Simulation summary

1. calcium titanium oxide Ca₂TiO₄ in Pnma: r2SCAN incompressibility 91 GPa
2. tin antimonide Sn₃Sb₄ in P4̄3m: r2SCAN+rVV10 incompressibility 35 GPa
3. YAgPb in P-62m: r2SCAN incompressibility 73 GPa
4. strontium indium arsenide SrIn₂As₂ in P6₃/mmc: r2SCAN incompressibility 52 GPa
5. zirconium molybdenum silicide ZrMoSi in Pnma: PET-OMAD-S (machine-learned potential) incompressibility 170 GPa
6. D019 WIr₃: r2SCAN incompressibility 382 GPa
7. RuZn6 in Fm-3m: r2SCAN incompressibility 121 GPa
8. lutetium niobate (LuNbO₄) in P2/c: r2SCAN incompressibility 166 GPa
9. nickel sulfate (NiSO₄) in Pnma: r2SCAN+U incompressibility 92 GPa
10. Nb3WMo4 in P4/mmm: r2SCAN incompressibility 242 GPa
11. intermetallic Ba₄Mg₃ in I4/mmm: r2SCAN incompressibility 13 GPa
12. intermetallic LaAu₄Zn₂ in I4/mmm: r2SCAN incompressibility 112 GPa
13. La₃SeS₂ in P3̄m1: PBEsol incompressibility 85 GPa
14. intermetallic V₅CoPt₄ in P4/mmm: r2SCAN incompressibility 210 GPa
15. lead germanate (Pb₅Ge₃O₁₁) in P3: r2SCAN incompressibility 38 GPa; vs experimental value: bulk modulus 39.51 GPa (trigonal, single crystal, 298 K, Hill average of single-crystal constants, adiabatic, ultrasonic pulse)
16. thallium arsenic selenide (Tl₃AsSe₃) in R3m: HSE06 incompressibility 14 GPa